{"formula": "HfCo5", "sg": "F-43m", "xc": "DFT (r2SCAN)", "unit cell volume [Å³]": 299.5, "number of atoms in the cell": 24, "volume per atom [Å³]": 12.48}
{"formula": "CdZnF₄", "sg": "Cmmm", "xc": "PET-MAD-S 1.6 (machine-learned potential)", "conventional cell volume (12 atoms) [Å³]": 160.0}
{"formula": "AuCu", "sg": "Pm3̄m", "xc": "CHGNet 0.3.0 (machine-learned potential)", "unit cell volume (Z = 1) [Å³]": 29.80}
{"formula": "Hg₄Se₃S", "sg": "Pmn2₁", "xc": "r2SCAN+rVV10", "unit-cell volume [Å³]": 450.1, "number of formula units Z": 2}
{"formula": "CsBSe3", "sg": "Cc", "xc": "r2SCAN+rVV10", "cell volume [Å³]": 570.0, "number of formula units Z": 4}
{"formula": "K₄Cu₄AlF₁₅", "sg": "P1̄", "xc": "DFT (r2SCAN)", "cell volume V (Z = 1) [Å³]": 315.4}
{"formula": "RaLuCuSe3", "sg": "C2/m", "xc": "DFT (r2SCAN)", "volume of the unit cell [Å³]": 668.4, "number of atoms in the cell": 24}
{"formula": "Na₃SrYSe₄", "sg": "P4̄3m", "xc": "DFT-PBE", "unit cell volume (Z = 1) [Å³]": 295.9}
{"formula": "Fe₂Sn₃Pb", "sg": "Fmm2", "xc": "SevenNet-l3i5 (machine-learned potential)", "cell volume V (24 atoms) [Å³]": 483.3}
{"formula": "Cd₅Pb₃S₂Se₂Te₄", "sg": "Fmmm", "xc": "DFT (r2SCAN)", "volume of the conventional unit cell (Z = 4) [Å³]": 1766}
{"formula": "GeBi₂Te₄", "sg": "R3̄m", "xc": "PET-MAD-S 1.6 (machine-learned potential)", "cell volume V (hexagonal axes) [Å³]": 662.8, "number of atoms in the cell": 21}
{"formula": "LiCuMgSiS₄", "sg": "Pc", "xc": "r2SCANh", "cell volume (16 atoms) [Å³]": 311.5}
{"formula": "Ag₄Ga₃Al(SO₄)₈", "sg": "C2/m", "xc": "r2SCANh", "cell volume (96 atoms) [Å³]": 1174}
{"formula": "IrPt₂Cu", "sg": "Pmmm", "xc": "HISS", "volume of the conventional unit cell (Z = 1) [Å³]": 55.92}
{"formula": "MgSiN₂", "sg": "R3̄m", "xc": "DFT-PBE", "unit cell volume (hexagonal axes) [Å³]": 104.7, "number of atoms in the cell": 12, "volume per atom [Å³]": 8.724}
{"formula": "CsRb₃O₂", "sg": "P4̄m2", "xc": "r2SCAN+rVV10", "volume of the conventional unit cell [Å³]": 157.4, "number of formula units Z": 1}